{"formula": "TiV3Ru4", "sg": "P4/mmm", "xc": "HSEsol", "atomic volume [Å³ per atom]": 13.1}